Ir2RhB2 (P2_1/m) by r2SCAN => density of states at the Fermi energy including spin-orbit interaction 0.52 per eV per atom, atomisation energy per atom including spin-orbit effects 6.27 eV per atom
Zr3ScSb2 (I4mm) by r2SCAN => density of states at the Fermi energy including spin-orbit interaction 0.92 per eV per atom
CdPtPd2 (Cmmm) by r2SCAN => density of states at the Fermi energy including spin-orbit interaction 0.59 per eV per atom
Ga6IrRuBa2 (Fm-3m) by r2SCAN => density of states at the Fermi energy including spin-orbit interaction 0.34 per eV per atom
GaPt8Sr3 (R3m) by r2SCAN => density of states at the Fermi energy including spin-orbit interaction 0.38 per eV per atom
SnAgMg (I4/mmm) by r2SCAN => density of states at the Fermi energy including spin-orbit interaction 0.32 per eV per atom
Pt9GaAl2 (P4/mmm) by r2SCAN => density of states at the Fermi energy including spin-orbit interaction 0.64 per eV per atom
GaRh4Sr2Sb3 (P-4m2) by r2SCAN => density of states at the Fermi energy including spin-orbit interaction 0.66 per eV per atom
GaPtMg3 (P2_1/c) by r2SCAN => density of states at the Fermi energy including spin-orbit interaction 0.32 per eV per atom
Ir3HfY2 (P4/mmm) by r2SCAN => density of states at the Fermi energy including spin-orbit interaction 0.42 per eV per atom, atomisation energy per atom including spin-orbit effects 6.47 eV per atom
GaPt9Fe2 (P4/mmm) by r2SCAN => density of states at the Fermi energy including spin-orbit interaction 0.69 per eV per atom
Pt6Ni2W (C2/m) by r2SCAN => density of states at the Fermi energy including spin-orbit interaction 0.77 per eV per atom, atomisation energy per atom including spin-orbit effects 5.46 eV per atom